Calculated properties

At the r2SCAN+rVV10 level, C$_{13}$H$_{20}$N$_{2}$O$_{5}$ (C2/c, #15) shows an EFG V$_{zz}$ (N) of -9.32 ×10²¹ V/m², a nitrogen electric field gradient (EFG) asymmetry parameter of 0.28, an unsigned quadrupole coupling constant (QCC) of N of 4.61 MHz and a highest pure quadrupole resonance frequency of nitrogen of 3.78 MHz.

At the r2SCAN+rVV10 level, MnOSe (Pnma, #62) shows a calculated E$_{gap}$ of 0.17 eV.

At the r2SCAN level, RhSb$_{2}$Sc$_{6}$ (P$\bar{6}$2m, #189) (remark: metallic, and in good metals electrons carry most of the heat) shows a K/G of 1.82, a speed of sound (longitudinal) of 5.25 km s⁻¹, a transverse sound velocity of 2.96 km s⁻¹, a mean sound velocity v$_{m}$ of 3.29 km s⁻¹, a θ$_{Debye}$ of 348 K and a lower limit of lattice thermal conductivity of 0.78 W/mK.

At the r2SCAN+rVV10 level, CsAg3Ca4Br12 (Im-3) shows a V/N of 30.7 Å³/atom.